| Compound | Symmetry | Method | Result |
|---|---|---|---|
| CaTiN2 | I-42d | DFT (PBEsol) | unit cell volume (16 atoms) 224.2 Å³ |
| Sc2IrO6 | P321 | r2SCAN meta-GGA | conventional cell volume (Z = 3) 315.6 Å³ |
| MgLa2GeO6 | R-3 | DFT-LDA | unit cell volume (hexagonal axes) 339.0 Å³; number of atoms in the cell 30 |
| MgPd6Au5 | Cmmm | r2SCAN meta-GGA | volume of the unit cell 388.1 Å³; number of atoms in the cell 24 |
| NbSn3Te8 | P-6m2 | PBE+D3(BJ) | conventional cell volume 347.2 Å³; number of formula units Z 1 |
| ordered InSb0.75P0.25 | P-43m | r2SCAN+rVV10 | unit-cell volume 257.4 Å³; number of atoms in the cell 8 |
| Ga5N4Sb | R3m | PET-MAD-S 1.6 (machine-learned potential) | unit cell volume (hexagonal axes) 434.7 Å³; number of atoms in the cell 30 |
| Nb3GaAl8 | Immm | DFT (PBEsol) | volume of the unit cell 375.6 Å³; number of formula units Z 2 |
| LaYO3 | P21/m | SevenNet-0 (machine-learned potential) | unit cell volume (Z = 2) 152.4 Å³ |
| TiAg2In | Fm-3m | PET-OMAD-S (machine-learned potential) | unit-cell volume 279.9 Å³; number of formula units Z 4; volume per atom 17.50 Å³ |
| Li2ZrMoO6 | R3 | DFT (PBEsol) | unit cell volume (hexagonal axes, Z = 3) 334.1 Å³; volume per atom 11.14 Å³ |
| Ba2SBr2 | R-3m | BEEF-vdW | volume of the unit cell (hexagonal axes, Z = 3) 606.3 Å³; volume per atom 40.42 Å³ |
| Li2CdGeSe2Te2 | C2 | AM05 | unit cell volume (Z = 2) 439.0 Å³ |
| MnTe3 | P21/c | r2SCAN+rVV10 | conventional cell volume 941.4 Å³; number of atoms in the cell 32; volume per atom 29.42 Å³ |
| Mg3BN3 | P4/mmm | SevenNet-l3i5 (machine-learned potential) | volume of the conventional unit cell (Z = 1) 76.30 Å³; volume per atom 10.90 Å³ |
| Sc2TiNi2 | P4/mbm | r2SCAN meta-GGA | volume of the unit cell (Z = 2) 166.7 Å³ |